First-principles data

monoclinic GaMgSiN$_{3}$ (Cc)
functional: r2SCAN
remark: without LO-TO splitting
highest zone-center phonon: 888 cm⁻¹

Rb2CdPaSe4 (P2/m)
functional: r2SCAN+rVV10 shifted to the HSE06 gap
refractive index at long wavelengths: 2.24
electronic permittivity: 5.00
refractive index at 589 nm: 2.36
birefringence at long wavelengths: 0.134
birefringence at 589 nm: 0.187
onset of direct absorption at 1 per μm: 2.31 eV

monoclinic TiZr$_{3}$Pb$_{4}$O$_{12}$ (Pm)
functional: HSE06
electronic permittivity: 5.24
lowest optical vibration at Γ: 30 cm⁻¹
highest vibration at Γ, with the longitudinal shift: 781 cm⁻¹

monoclinic VInO$_{4}$ (C2/m), p-type carriers
functional: HSE06 + spin-orbit coupling
highest power factor over relaxation time (300 K): 8.0 ×10¹⁰ W/(m K² s)
highest power factor over relaxation time (600 K): 14 ×10¹⁰ W/(m K² s)
highest power factor over relaxation time (900 K): 18 ×10¹⁰ W/(m K² s)

tetragonal Cu$_{3}$Hf$_{2}$Sc (P4/mmm)
functional: HISS
lowest optical phonon at the zone centre (negative if imaginary): 63.65 cm⁻¹

hexagonal Sc$_{2}$GeC (P6$_{3}$/mmc)
functional: r2SCAN
elastic constant (C11): 214 GPa
elastic constant (C12): 65.9 GPa
elastic constant (C13): 44.9 GPa
elastic constant (C33): 245 GPa
elastic constant (C44): 73.7 GPa

SrNb$_{2}$O$_{6}$(011) grown on CaS(100)
functional: r2SCAN+rVV10 with HSE06 band edges
valence offset (film less substrate): -1.84 eV
conduction offset (film less substrate): -0.724 eV

monoclinic C$_{8}$H$_{4}$N$_{2}$O$_{2}$ (P2$_{1}$/c)
functional: r2SCAN+rVV10
field gradient Vzz (O): 13.7 ×10²¹ V/m²
field gradient's asymmetry (O): 0.24
quadrupole coupling size (O): 8.47 MHz
highest NQR line (O): 2.51 MHz
field gradient Vzz (N): -7.74 ×10²¹ V/m²
field gradient's asymmetry (N): 0.05

skutterudite IrP$_{3}$
functional: GW (G₀W₀@r2SCAN)
calculated least direct gap: 1.05 eV
quasiparticle weight at valence top: 0.80
quasiparticle weight at conduction bottom: 0.79
calculated band gap with spin-orbit coupling: 0.78 eV
calculated least direct gap with spin-orbit coupling: 1.10 eV

monoclinic MnBi$_{2}$F$_{8}$ (C2/m)
functional: r2SCAN+U
bulk modulus: 103 GPa

rhombohedral NpSc$_{3}$Cs$_{3}$S$_{8}$ (R$\bar{3}$m)
functional: r2SCAN+rVV10 shifted to the HSE06 gap
refractive index at long wavelengths: 2.15
electronic permittivity: 4.63
refractive index at 589 nm: 2.23
birefringence at long wavelengths: 0.120
birefringence at 589 nm: 0.150
Abbe number: 18

rhombohedral Zn$_{2}$Pt$_{3}$Ti$_{2}$ (R$\bar{3}$m)
functional: r2SCAN
states at Fermi level with spin-orbit coupling: 0.49 per eV per atom
cohesive energy with spin-orbit coupling: 4.71 eV/atom

rutile SnO$_{2}$, F$_{O}$–Sb$_{Sn}$ center
functional: HSE06
remark: shallow levels aren't counted
only stable charge: 2 e

monoclinic NiTi$_{2}$ZrSi$_{4}$ (Pm), -2.4% equibiaxial strain in (001)
functional: LDA
volume: 15 Å³ per atom

monoclinic InAgF$_{4}$ (P2$_{1}$/c)
functional: r2SCAN
remark: without LO-TO splitting
highest zone-center phonon: 533 cm⁻¹

A-type La$_{2}$O$_{3}$, C$_{O}$ center
functional: HSE06
remark: the host may rearrange around C_O(+4)
net spin moment (charge +4): 0 μB